tetragonal Nb<sub>2</sub>Pt (I4/mcm), at a pressure of 9 GPa by HSE06 (remark: without LO-TO splitting) -> highest-frequency Γ mode without LO–TO splitting 293 cm⁻¹
tetragonal Sr<sub>2</sub>Mn<sub>2</sub>OSe<sub>2</sub>F<sub>2</sub> (I4/mmm), non-spin-polarized by PBEsol -> volume 15.2 Å³ per atom
NdTe (100) on NdSb (100) by r²SCAN+rVV10 -> ideal work of separation 1.42 J/m2, shortest film–substrate distance 3.13 Å, junction contact potential -0.920 eV
triclinic V<sub>9</sub>Te<sub>2</sub>Se<sub>6</sub> (P1) by LDA (remark: doubtful: it includes the strain energy of another functional's geometry) -> ΔE<sub>mix</sub> vs. P1 V<sub>9</sub>Se<sub>8</sub> and P1 V<sub>9</sub>Te<sub>8</sub> 22.39 meV atom⁻¹
VNiSi (Imma) by PBEsol -> DOS within ~0.2 eV of E<sub>F</sub> 0.805 states/eV per atom, shear modulus (VRH average) 143.5 GPa, polycrystalline Young's modulus (Hill) 355.9 GPa, orientationally averaged unscreened plasma frequency 3.124 eV, orientation-averaged ρλ product 13.33 10⁻¹⁶ Ω m², Poisson's ratio (Voigt–Reuss–Hill average) 0.240
zinc-blende boron arsenide, K<sub>i</sub> migration, charge state +1 by RPA+ on r²SCAN's orbitals (remark: r2SCAN's gap at that k-point is only 0.41 eV in one structure, and the RPA is unsure at small gaps; this method missed its lab check) -> barrier to long-range migration in 3D 1.26 eV
tetragonal Pt<sub>2</sub>AgZn<sub>2</sub> (P4/mbm) by r²SCAN -> ρλ figure of merit along the worst transport axis 15.0 ×10⁻¹⁶ Ω m²
tetragonal Ti<sub>4</sub>MnIr (P4/mmm) by r²SCAN -> magnitude of the Mn spin magnetic moment with spin-orbit coupling 1.85 μB